Computed values

## LiScPdGe (space group P4₂22)
r2SCAN results
cell volume: 261.8 Å³
number of formula units Z: 4

## Sr₂ZrRuO₆ (space group P4/mmm)
PBE results
unit cell volume (Z = 1): 133.7 Å³
volume per atom: 13.37 Å³

## 1T-NiTe₂
r²SCAN+rVV10 results
unit-cell volume (3 atoms): 68.03 Å³

## CdSiAs₂ (space group Pca2₁)
r2SCAN results
unit cell volume (Z = 8): 765.4 Å³

## ScGa2AlN4 (space group Pm)
PET-MAD-S 1.6 (machine-learned potential) results
unit-cell volume: 94.82 Å³
number of atoms in the cell: 8

## WSSe (space group P-3m1)
GFN1-xTB (tight binding) results
cell volume (6 atoms): 107.7 Å³

## La4PdPt3Si4 (space group Cc)
PBEsol results
cell volume: 1037 Å³
number of atoms in the cell: 48

## TaWZr₂C₄ (space group Pmm2)
PET-OMat-S (machine-learned potential) results
conventional cell volume (Z = 1): 97.49 Å³

## (NH4)2RuCl6 (space group I4/mmm)
r²SCAN+rVV10 results
cell volume V: 458.0 Å³
number of formula units Z: 2
volume per atom: 13.47 Å³

## Be₃B₁₄ (space group R3m)
SCAN results
volume of the conventional unit cell (hexagonal axes): 360.1 Å³
number of atoms in the cell: 51
volume per atom: 7.060 Å³

## AgAl (space group P213)
SevenNet-l3i5 (machine-learned potential) results
unit cell volume (Z = 4): 135.3 Å³
volume per atom: 16.91 Å³

## ordered Na₂FeZn₀.₅Cd₀.₅As₂ (space group I-42m)
PBEsol results
remark: not the ground state
volume of the unit cell (24 atoms): 472.8 Å³
volume per atom: 19.70 Å³

## Hf₃ZrCo (space group Cmmm)
r2SCAN results
unit cell volume (20 atoms): 401.8 Å³

## Li₂Ti₃Pt₂CuAl₃ (space group Imm2)
B3LYP results
cell volume: 334.8 Å³
number of atoms in the cell: 22
volume per atom: 15.22 Å³

## Cs₈Sn₇MoI₈O₄₈ (space group C2)
r2SCAN results
unit cell volume (Z = 2): 2680 Å³

## GaAsO₃ (space group P6₃22)
r2SCAN results
volume of the conventional unit cell (Z = 4): 276.8 Å³
volume per atom: 13.84 Å³

## KCoTaCl7 (space group P42/mmc)
r²SCAN+rVV10 results
volume of the conventional unit cell (Z = 2): 475.0 Å³
volume per atom: 23.75 Å³

## Cs₇RbSn₄Br₆Cl₁₈ (space group Cmm2)
r2SCAN results
volume of the conventional unit cell: 2375 Å³
number of formula units Z: 2

## ordered Cs₂Ga₀.₅Al₀.₅Bi₂ (space group P2₁/m)
r2SCAN results
unit cell volume: 924.2 Å³
number of atoms in the cell: 20

## rock-salt ScS (space group Fm-3m)
PBEsol results
unit cell volume (8 atoms): 136.1 Å³
volume per atom: 17.01 Å³

## W3GeO8 (space group Immm)
PET-OMAD-S (machine-learned potential) results
unit-cell volume (24 atoms): 257.1 Å³

## MgInGaTe₄ (space group I-4)
HSE06+D3 results
volume of the conventional unit cell: 441.8 Å³
number of formula units Z: 2
volume per atom: 31.56 Å³

## RbN (space group Immm)
r2SCAN results
cell volume V: 202.5 Å³
number of atoms in the cell: 8

## ZnB₂O₄ (space group C2/c)
vdW-DF2 results
cell volume V (28 atoms): 247.1 Å³
volume per atom: 8.824 Å³

## ZrRh (space group Pm-3m)
MACE-MPA-0 (machine-learned potential) results
volume of the conventional unit cell: 36.06 Å³
number of formula units Z: 1
volume per atom: 18.03 Å³

## Ca2Ga2O5 (space group Ima2)
r2SCAN results
unit cell volume (Z = 4): 434.5 Å³

## Ti10BBi6 (space group P-31m)
r2SCAN results
unit cell volume: 327.6 Å³
number of formula units Z: 1

## LiMg3Ge8 (space group R-3m)
MACE-MPA-0 (machine-learned potential) results
unit cell volume (hexagonal axes): 753.7 Å³
number of formula units Z: 3
volume per atom: 20.94 Å³

## MoAs₂ (space group Cmc2₁)
rMS-RPBEl results
unit cell volume (12 atoms): 202.4 Å³

## HoTiFe₈Co₃ (space group Imm2)
PBE results
unit cell volume: 332.8 Å³
number of formula units Z: 2

## BaNiC₂O₆ (space group C2/m)
PBE+U results
unit cell volume (Z = 2): 249.2 Å³

## Cu₂NI (space group P-6m2)
PBEsol results
cell volume V (Z = 3): 213.1 Å³
volume per atom: 17.76 Å³